Calculated properties

Within PBE, Nd2MnIr3Si4 [P-4m2, No. 115] is found to have a conventional cell volume (Z = 1) of 171.1 Å³ and a volume per atom of 17.11 Å³.